DFT results

Na3Er3TeS8 in R-3m by r2SCAN shifted to the HSE06 gap (remark: 4f levels left out) → computed onset above band gap 0.24 eV, onset of direct absorption at 10 per μm 2.75 eV, direct absorption at 589 nm 0.00 per μm, efficiency of an ideal solar cell 0.5 μm thick by direct absorption 8.5 %
Ga6AsSb5 in R3, Si substituting for Ga (site 4 of 4), 1 in 12 by r2SCAN → lattice constant a 7.414 Å, lattice constant c 21.01 Å, mean distance from the doped site to its 4 nearest neighbours 2.607 Å, change in volume per atom 0.191 %
TiMnIr2 in P4/mmm by r2SCAN with spin–orbit coupling → orbital moments (spins along c, Mn) 0.051 μB, orbital moments (spins along b, Ir) -0.012 μB
B5PAs3Sb in R3m, +3% biaxial strain in the (10-10) plane by HSE06 → volume 14.7 Å³ per atom
1T-Li2NiO2, FM configuration by PBEsol → net moment 0.40 μB per atom
Ti5CSb3 in P63/mcm by r2SCAN → energy of formation -0.66 eV per atom
pyrite-type GeN2 in Pa-3, +1% biaxial strain in the (001) plane by r2SCAN → computed smallest direct gap 3.197 eV
Au(001) on rock salt-type MgO(001) by r2SCAN+rVV10 → spacing 2.75 Å
Mg2SeS in I-42d, holes by r2SCAN with spin–orbit coupling → Seebeck coefficient at 300 K (doping 1e+18 per cm³) 642 μV/K, Seebeck coefficient at 300 K (doping 1e+19 per cm³) 446 μV/K, Seebeck coefficient at 300 K (doping 1e+20 per cm³) 263 μV/K, Seebeck coefficient at 300 K (doping 1e+21 per cm³) 114 μV/K
Bi(0001) on TiO2(001) (anatase type) by r2SCAN+rVV10 → spacing 2.57 Å
Ta4Mo3Ir in Pmmm by r2SCAN+SOC → energy of formation -0.37 eV per atom
Li3TlTiS4 in P-43m, Tl-on-Li antisite, defect formation energy minimized over growth conditions by r2SCAN+rVV10 with HSE06 band edges (remark: further charges may be stable) → formation energy with Fermi level in mid gap 0.31 eV
PbGa2Br4 in Cmmm by r2SCAN+rVV10 → bulk modulus 14 GPa
Ca6SnO8 in Fm-3m, interstitial Sn, defect formation energy minimized over growth conditions by r2SCAN with HSE06 band edges → formation energy with Fermi level at valence band top (charge -2) 13.59 eV
Sr2Pt6BAs in I4mm by r2SCAN → plasma frequency 3.58 eV, rms Fermi velocity 7.34 ×10⁵ m/s, resistivity times mean free path 29.0 ×10⁻¹⁶ Ω m², lowest plasma frequency 3.30 eV, highest plasma frequency 4.08 eV, resistivity times mean free path along best axis 22.0 ×10⁻¹⁶ Ω m²
Eu(SeO3)Br in Pnma by r2SCAN → energy of formation -1.82 eV per atom
ringwoodite (Mg2SiO4), Mg vacancy by HSE06 → transition level above valence band (-1/-2) 1.79 eV, transition level below conduction band (-1/-2) 5.19 eV
LaOs4B4 in P42/n by r2SCAN → computed band gap with spin-orbit coupling 0.00 eV
Zr2PtS6 in P-3m1, +1% uniaxial deformation along [1-100] by rVV10 (remark: without LO-TO splitting) → top optical phonon 335 cm⁻¹
ScHf5C6 in C2/m, (010) surface, 4.9 Å film by HSE12s → computed band gap 0.00 eV
CsRbGa2O4 in I-4 by r2SCAN → mean electron mass 0.36 electron masses
weberite-type Na2NiAlF7 by r2SCAN+U → bulk over shear modulus 1.74, longitudinal sound speed 6.16 km/s, transverse sound speed 3.51 km/s, mean sound speed 3.91 km/s, Debye temperature 512 K, minimum lattice thermal conductivity 1.4 W/(m K)
LaPd4Zn8 in I4/mmm by r2SCAN → width of hyperbolic range 0.00 eV, mean interband ε2 from 800 to 2500 nm 41
Li2CeCl6 in P-31c by HSE06 → computed least direct gap 3.22 eV, computed band gap with spin-orbit coupling 3.14 eV